crystal & symmetry & functional & result \\
\hline
BaPd$_{4}$Ge$_{12}$ & Im-3 & GGA-PBEsol & unit cell volume 649.7 Å³; number of atoms in the cell 34 \\
HfNb$_{5}$Mo$_{6}$ & P-3m1 & r²SCAN & unit cell volume (12 atoms) 202.7 Å³ \\
MnFe$_{2}$Pd$_{9}$ & P4/mmm & GGA-PBE & unit cell volume (Z = 1) 178.0 Å³ \\
CsUAuTe$_{3}$ & Cmcm & GGA-PBEsol & unit cell volume (24 atoms) 813.6 Å³ \\
ThSiTe & I4/mmm & r²SCAN & unit cell volume (Z = 4) 322.9 Å³ \\
Pd$_{2}$S$_{3}$ & Pmmn & vdW-DF-cx & unit cell volume 209.8 Å³; number of atoms in the cell 10; volume per atom 20.98 Å³ \\
CsNiAsO$_{4}$ & R-3 & r²SCAN+U & unit cell volume (hexagonal axes, 42 atoms) 693.8 Å³ \\
MgSnO$_{2}$ & P3m1 & MACE-MPA-0 (machine-learned potential) & unit cell volume (Z = 4) 286.4 Å³ \\
YGaCO & R-3m & HSE12 & unit cell volume (hexagonal axes, Z = 6) 324.7 Å³; volume per atom 13.53 Å³ \\
HfWB2 & Amm2 & optB88-vdW & unit cell volume (Z = 2) 92.06 Å³ \\
Ti$_{2}$Te$_{3}$ & C2/m & r²SCAN & unit cell volume (Z = 4) 509.1 Å³ \\
AuCu$_{3}$Sn$_{4}$ & C2/m & PET-MAD-S 1.6 (machine-learned potential) & unit cell volume (16 atoms) 316.1 Å³ \\
ScCl$_{3}$ (scandium trichloride) & R-3 & PET-MAD (a learned potential that was trained on r²SCAN), at its own relaxed structure and not DFT's & unit cell volume (hexagonal axes) 651.6 Å³; number of atoms in the cell 24 \\
Zr$_{8}$MoWGe$_{6}$ & I-42m & PET-OMat-S (machine-learned potential) & unit cell volume 595.0 Å³; number of formula units Z 2 \\
MgHg$_{5}$Te$_{6}$ & P3m1 & SevenNet-0 (machine-learned potential) & unit cell volume 438.8 Å³; number of atoms in the cell 12 \\
Cs$_{2}$Sb & Pnma & DFT-LDA & unit cell volume (Z = 8) 1044 Å³ \\